First-principles data

compound & symmetry & case & method & remark & result \\
\hline
tetragonal MnNiIr2 intermetallic & P4/mmm & - & r2SCAN & - & states at the Fermi level 0.75 per eV per atom \\
Cmcm Nb2B3(010) on P213 RuSi(110) & - & - & r2SCAN+rVV10 & this method failed a lab check: work of separation & work of separation 4.31 J/m² \\
orthorhombic ordered TlI0.5Cl0.5 & Amm2 & - & LDA & - & lowest optical phonon at the zone centre (negative if imaginary) 17.70 cm⁻¹ \\
monoclinic Tl2Cr2GeSe6 & C2/m & - & r2SCAN+rVV10 shifted to the HSE06 gap & - & calculated onset above band gap 0.43 eV; onset of direct absorption at 10 per μm 1.59 eV; direct absorption at 589 nm 19 per μm; efficiency of an ideal solar cell 0.5 μm thick by direct absorption 11.1 % \\
rhombohedral cesium thallium indium iodide (Cs2TlInI6) & R-3 & - & r2SCAN+rVV10 & - & field gradient Vzz (In) 0.24 ×10²¹ V/m²; field gradient's asymmetry (In) 0.00; quadrupole coupling size (In) 4.47 MHz; highest NQR line (In) 0.744 MHz; field gradient Vzz (I) 41.3 ×10²¹ V/m²; field gradient's asymmetry (I) 0.05 \\
orthorhombic tantalum iron boride (TaFeB) & Pmma & - & r2SCAN & - & energy of formation -0.55 eV/atom \\
rhombohedral calcium ruthenium oxide (CaRu3O12) & R3c & - & HSE06 & - & calculated gap of one spin 3.83 eV \\
hexagonal Ca2LaZn6 intermetallic & P6/mmm & - & r2SCAN & - & unscreened plasma energy of free electrons 4.55 eV; least unscreened plasma energy over polarisations 3.99 eV; lowest plasmon 11.94 eV; plasmonic quality −ε1/ε2 at 633 nm 1.8; sunlight absorbed by an opaque piece 25 %; daylight through a 10 nm film 43 % \\
monoclinic silver palladium fluoride (Ag2PdF5) & C2/c & - & r2SCAN & - & energy above hull 0.0 meV/atom; cohesive energy 3.15 eV/atom; density 6.05 g/cm³ \\
cubic Li2Ca intermetallic & Fd-3m & (1 0 0) surface plane, outermost layer half a plane of Li, subsurface Ca & r2SCAN & - & work function 2.89 eV \\
chalcopyrite zinc tin antimonide & - & -3% uniaxial strain along [110], other dimensions held & r2SCAN & - & lowest optical phonon at the zone centre (negative if imaginary) 45.26 cm⁻¹ \\
monoclinic lanthanum iron molybdenum oxide (La2FeMoO6) & P21/c & (1 1 2) surface plane & r2SCAN & - & surface energy 1.24 J/m2 \\
P63mc CdSe(10-10) on P-3m1 MgI2(0001) & - & - & r2SCAN+rVV10 with HSE06 band edges & - & valence offset (film less substrate) 0.835 eV; conduction offset (film less substrate) -1.85 eV \\
monoclinic niobium rhenium selenide (Nb3ReSe8) & Cm & - & HSE06 & - & calculated layer band gap 0.66 eV \\
orthorhombic barium ruthenium nitride (Ba2RuN4) & Pnma & - & r2SCAN+rVV10 & - & net moment 0.00 μB/atom \\
orthorhombic barium titanium fluoride (BaTi2F11) & Ima2 & - & r2SCAN & - & effective density of valence states at 300 K 6.7e+20 per cm³; distance to the next valence band of its spin 0.00 eV; distance to the valence top of the other spin 0.01 eV \\
monoclinic thallium manganese bromide (Tl3Mn2Br8) & C2/m & - & r2SCAN+U+rVV10 & - & plasma frequency 1.19 eV; rms Fermi velocity 2.36 ×10⁵ m/s; resistivity times mean free path 89.2 ×10⁻¹⁶ Ω m²; lowest plasma frequency 0.52 eV; highest plasma frequency 1.82 eV; resistivity times mean free path along best axis 42.6 ×10⁻¹⁶ Ω m² \\
tetragonal lutetium disilicate & P43212 & - & r2SCAN & - & powder d 0.00 pm/V; largest d with pump and harmonic polarised alike 0.00 pm/V \\
CdZnAs4 & P41 & temperature: 900, bands: hse06, carriers: holes, doping: 19 & strained cells' levels (r2SCAN, without spin-orbit coupling) & - & holes' deformation potential 1.2 eV \\
tetragonal Lu2PBi & P4/nmm & - & MACE-MPA-0 (machine-learned potential) & - & lowest optical phonon at the zone centre (negative if imaginary) 27.06 cm⁻¹ \\
tetragonal Ni3Pt intermetallic & I4/mmm & - & PBEsol+DMFT & - & largest lasting moment of a d shell in the paramagnet 0.312 μB; largest instantaneous moment of a d shell 1.053 μB; mass enhancement of the quasiparticles 1.923 \\
NbxW1−xS2 (x = 0.5) & R3m & statistically disordered mixed crystal & r2SCAN+rVV10 & - & energy of formation -1.06 eV/atom \\
monoclinic Zn3Te2Se & Cc & (1 3 -3) surface plane, outermost layer half a plane of Zn, subsurface Zn, from the bulk band edges & r2SCAN+rVV10 & - & surface ionization energy 5.42 eV \\
tetragonal scheelite bismuth vanadium tetraoxide & I41/a & point defect P_Bi, 1 in 4 & HSE06 & - & lattice constant c 12.30 Å; mean distance from the doped site to its 8 nearest neighbours 2.571 Å; change in volume per atom 7.319 % \\